Computed values

tetragonal NiGdSb₂ [No. 129]
functional: r²SCAN
DOS(EF) (with SOC): 0.55 per eV per atom

tetragonal CuIrW [No. 129]
functional: r²SCAN
crystallographic density Dx: 17.47 g cm⁻³
mean distance to the closest neighbouring atom: 2.594 angstrom
lattice parameter a: 2.776 angstrom
c-axis lattice parameter: 10.84 angstrom
average W-site bond length (12 nearest neighbors): 2.794 angstrom

RbK4AuP2 [R-3m]
functional: PBEsol
lowest q = 0 optical phonon frequency ν_opt (minus sign if imaginary): 43.88 1/cm
average electronic part of the relative permittivity: 6.196
long-wavelength refractive index n∞ averaged over polarisation directions: 2.489

rhombohedral Sb₂Se₂Te [No. 166]
functional: CAM-B3LYP
theoretical maximum gap around the Fermi energy: 2.707 eV
theoretical HOMO-LUMO gap: 2.707 eV

I-42d CdSnAs2(110) on F-43m BeS(110)
functional: r2SCAN+rVV10
work of separation per unit area: 0.28 J m-2
minimum interfacial distance: 2.33 angstrom
interface dipole: -0.50 eV

cubic BaSnO3 [Pm-3m], Sn 3d core level, reference: white tin, in space group 141
functional: r²SCAN
binding energy relative to the valence band maximum: 484.47 eV
chemical shift of the core level: -0.43 eV
core-level shift in the initial-state approximation: -2.11 eV
screening correction to the initial-state core-level shift: 1.68 eV

rhombohedral Cr₂SrTl₂O₈ [No. 166]
functional: r²SCAN
remark: has imaginary modes; without LO-TO splitting
ω_max(Γ): 940 1/cm

monoclinic NiPt₄ [No. 12]
functional: optPBE-vdW
volume: 15.1 A^3/atom

orthorhombic IrNi₂Cr [No. 62]
functional: r²SCAN
crystallographic density Dx: 12.55 g cm⁻³
energy relative to the most stable decomposition products: 63 meV atom⁻¹
E_coh: 5.04 eV/atom
DOS at the Fermi level: 0.95 per eV per atom

hexagonal InPtNa₂ [No. 194]
functional: r2SCAN, from the optical spectrum
plasma frequency of the conduction electrons: 5.82 eV

triclinic C₆H₁₅Cl₃N₃P₃ [No. 2]
functional: r2SCAN+rVV10
electron effective mass mn* (density of states): 3.4 m0
effective density of states in the conduction band at 300 K: 1.6e+20 cm^-3
energy offset of the second conduction band from the first: 0.00 eV
hole effective mass mp*: 2.2 m0
mh* (DOS): 4.0 m0
NV (300 K): 2e+20 cm^-3

monoclinic InAg₃Mg₂ [No. 15]
functional: r²SCAN
interband part of Im ε(ω) at a photon energy of 0.5 eV: 148
interband part of Im ε(ω) at a photon energy of 0.75 eV: 60
interband part of Im ε(ω) at a photon energy of 1 eV: 43
interband part of Im ε(ω) at a photon energy of 1.25 eV: 33
interband part of Im ε(ω) at a photon energy of 1.5 eV: 29
interband part of Im ε(ω) at a photon energy of 2 eV: 19